First-principles data

formula; space group; system; theory; remark; result
sulvanite-type Cu3TaS4; P-43m; S vacancy; r²SCAN with HSE06 band edges; further charges may be stable; "zero phonon line (electron capture at charge +1) 1.84 eV; relaxation energy (electron capture at charge +1) 0.46 eV; mean phonon energy (electron capture at charge +1) 10 meV; lower bound on the Huang Rhys factor (electron capture at charge +1) 45.9; emission peak if radiative (electron capture at charge +1) 1.38 eV"
amorphous La40O60; -; Mo on the La site (MoLa), arithmetic mean over sites; HSE06; "this method missed its lab check; a learned potential made the glass"; "vertical level above valence band (charge +3 to +2) 3.49 eV; vertical level below conduction band (charge +3 to +2) 1.29 eV; vertical level above valence band (charge +2 to +3) 1.21 eV; vertical level below conduction band (charge +2 to +3) 3.57 eV; vertical level above valence band (charge +2 to +1) 4.01 eV; vertical level below conduction band (charge +2 to +1) 0.78 eV"
monoclinic ordered VGa0.25Al0.75; C2/m, #12; -; r2SCAN; -; elastic constant (C46) 15.0 GPa
MnP-type nickel monosilicide; Pnma, #62; -; r2SCAN; -; density of states within about 0.4 eV of the Fermi level 0.265 states/eV per atom